Simulation summary

We ran HSE06 on Tl₃Ho₂ScSe₆ (space group C2/m) (remark: 4f levels left out) and found that its calculated band-gap energy is 1.47 eV.
We ran r2SCAN on LaPd₂F₁₁ (space group I4/mcm) and found that its heat of formation is -2.26 eV atom⁻¹.
When collinsite (Ca₂Mg(PO₄)₂·2H₂O) is calculated with r2SCAN, the Ca root mean square displacement (1D RMSD) at 298 K is 0.089 Å, the Mg root mean square displacement (1D RMSD) at 298 K is 0.080 Å, the H root mean square displacement (1D RMSD) at 298 K is 0.141 Å, the P root mean square displacement (1D RMSD) at 298 K is 0.068 Å and the O root mean square displacement (1D RMSD) at 298 K is 0.089 Å.
We ran r2SCAN+rVV10 on C₃₁H₂₄N₉O (space group P1) and found that its average Bader charge of C is 0.33 e, its average Bader charge of H is 0.08 e, its average Bader charge of O is -1.11 e and its average Bader charge of N is -1.24 e.
When Ag2BeGeSe4 (space group I-4) is calculated with AFQMC on cohesion (against r2SCAN), the AFQMC correction to the cohesive energy is 0.05 eV atom⁻¹.
We ran r2SCAN on Pt2AuIn (space group P4/mmm) and found that its 400–700 nm absorption cross section per volume of a sphere in water in the small-particle limit is 15 μm²/μm³ and its 700–1350 nm absorption cross section per volume of a sphere in water in the small-particle limit is 2.7 μm²/μm³.
We ran r2SCAN+rVV10 on a sheet of W2SeTe3 (space group P2/m) (1 layer) and found that its cleavage energy E_cl is 0.37 J/m².
When In(TeO₃)Cl (space group P2₁/c) is calculated with r2SCAN+rVV10, the heat of formation is -1.47 eV atom⁻¹.
When TaO(PO4) (space group Cc) is calculated with r2SCAN, the dimensionless Fröhlich coupling strength for electrons is 4.02, the polaronic binding energy of a conduction electron is 278 meV and the average LO phonon energy is 66 meV.
When Hf₂TaC (space group P3̄m1) is calculated with r2SCAN, the heat of formation is -0.38 eV atom⁻¹.
When Pb₄CdS₃Se₂ (space group I4mm) is calculated with r2SCAN, the electron band mass is 0.21 m₀.
When Ba₃BP₃O₁₂ (space group Ibca) is calculated with HSE06, the calculated smallest valence-to-conduction band separation at the same k-point is 6.89 eV and the calculated SOC-corrected band gap is 6.88 eV.
When CdSn2S2Br2 (space group C2/m) is calculated with r2SCAN+rVV10 shifted to the HSE06 gap, the n(0) is 2.51, the high-frequency dielectric constant is 6.29, the refractive index at 589 nm is 2.72, the Δn (long-wavelength limit) is 0.133, the birefringence value (Δn) at λ = 589 nm is 0.186 and the direct optical absorption onset E_onset at 1 μm⁻¹ is 2.70 eV.
When gamma-CuTi-type TiAg is calculated with PBEsol, the lowest ω_opt(Γ) (< 0 if imaginary) is 96.15 cm⁻¹.
We ran r2SCAN on BeS (space group P4₂/mnm) and found that its calculated minimum direct energy gap is 4.370 eV.
We ran MACE-MPA-0 (machine-learned potential) on TaAu₅ (space group Cmmm) (remark: doubtful: it relaxed to a cell whose proportions differ from the given one's by over 8%) and found that its lowest ω_opt(Γ) (< 0 if imaginary) is 34.97 cm⁻¹.
We ran r2SCAN+rVV10 on C₈H₄K₂O₄ (space group P2₁/c) and found that its stiffness coefficient c11 is 89.1 GPa, its stiffness coefficient c12 is 22.9 GPa, its stiffness coefficient c13 is 25.1 GPa, its stiffness coefficient c22 is 25.9 GPa, its stiffness coefficient c23 is 17.7 GPa and its stiffness coefficient c33 is 31.4 GPa.
We ran r2SCAN+rVV10 on Au₂InGaTe₄ (space group I4̄) and found that its stiffness coefficient c16 is -0.2 GPa.
We ran r2SCAN+SOC on mobile electrons in pharmacolite (CaHAsO₄·2H₂O) and found that its Seebeck coefficient at 900 K and a carrier concentration of 1e+18 cm⁻³ is -556 μV K⁻¹, its Seebeck coefficient at 900 K and a carrier concentration of 1e+19 cm⁻³ is -359 μV K⁻¹ and its Seebeck coefficient at 900 K and a carrier concentration of 1e+20 cm⁻³ is -174 μV K⁻¹.
When CoPtGa₂ (space group P4/mmm) is calculated with r2SCAN, the ρλ product along the least favorable axis is 13.3 ×10⁻¹⁶ Ω m² and the charge-current spin polarization P_j is 42 %.
We ran HSE06 on BGO (Bi₄Ge₃O₁₂) and found that its magnetization M is 0.00 μB per atom.
When NiPd₄O₅ (space group Ama2) is calculated with r2SCAN+U, the magnetization M is 0.00 μB per atom.
We ran r2SCAN+rVV10 on P6₃/mmc Lu (101̄1) grown on Pm3̄m ZrRu (110), fit 2 and found that its work of separation (WoS) is 3.19 J/m², its closest atomic contact across the interface is 2.74 Å and its contact potential V_c is -0.953 eV.
When TlInZrCl₆ (space group P3̄1c) is calculated with r2SCAN+rVV10, the EFG V_zz (Tl) is 5.71 ×10²¹ V/m², the η_Q(Tl) is 0.00, the EFG V_zz (In) is 2.45 ×10²¹ V/m², the η_Q(In) is 0.00, the In NQCC (absolute value) is 45.8 MHz and the frequency of the uppermost In NQR line is 7.63 MHz.